crystal  functional  common logarithm of the drift in threshold voltage in mV
F–Y pair (3-fold coordinated F) in 2-nm-thick HfO₂ on top of 1.17-nm-thick SiO₂  HSE06 trap levels in multiphonon rate equations with Poisson's equation  -1.00